First-principles data

At the PET-OMat-S (machine-learned potential) level, an atomically thin sheet of TaSnSe4 in P2/m (1-layer) (remark: doubtful: it includes the strain energy of another functional's geometry) shows a cleavage energy E_cl of -0.07 J/m2. At the LDA level, an atomically thin sheet of 1T-titanium diselenide in P-3m1 (3-layer) shows a cleavage energy E_cl of 0.33 J/m2. According to PET-OMat-S+D3(BJ) (machine-learned potential), a sheet of MnReS4 in P-1 (2 layers) has a cleavage energy E_cl of 0.48 J/m2. According to PBE+D3(BJ), an atomically thin sheet of MoReS4 in Cm (1-layer) has a cleavage energy E_cl of 0.58 J/m2. According to PBE+D3(BJ), an atomically thin sheet of Janus PtSSe in P3m1 (2-layer) has a cleavage energy E_cl of 0.71 J/m2. At the PBE+D3(BJ) level, an atomically thin sheet of SbNbS4 in P2/m (1-layer) shows a cleavage energy E_cl of 0.41 J/m2. According to PET-MAD-S 1.6+D3(BJ) (machine-learned potential), a sheet of GeSSe in P3m1 (1 layer) has a cleavage energy E_cl of 0.35 J/m2. At the PBE+D3(BJ) level, an atomically thin sheet of chloromagnesite (magnesium dichloride) (2-layer) shows a cleavage energy E_cl of 0.21 J/m2. At the r2SCAN+rVV10 level, an atomically thin sheet of ScGe2SbS5 in P3m1 (2-layer) shows a cleavage energy E_cl of 0.44 J/m2. According to PBE+D3(BJ), an atomically thin sheet of SnGeSe4 in P2/m (1-layer) has a cleavage energy E_cl of 0.38 J/m2. According to rev-vdW-DF2, an atomically thin sheet of SnZnSSe in R3m (2-layer) has a cleavage energy E_cl of 0.30 J/m2. According to PBE+D3(BJ), an atomically thin sheet of NbWS4 in Cm (2-layer) has a cleavage energy E_cl of 0.63 J/m2. According to r2SCAN+D3(BJ), an atomically thin sheet of cadmium(II) chloride in R-3m (2-layer) has a cleavage energy E_cl of 0.20 J/m2. According to r2SCAN+D3(BJ), an atomically thin sheet of Ca2CuO2Br2 in I4/mmm (3-layer) has a cleavage energy E_cl of 0.33 J/m2. At the PBE+D3(BJ) level, an atomically thin sheet of TiSn4S10 in C2/m (2-layer) shows a cleavage energy E_cl of 0.37 J/m2. According to rVV10, an atomically thin sheet of berndtite (tin(IV) sulfide) in P-3m1 (3-layer) has a cleavage energy E_cl of 0.36 J/m2.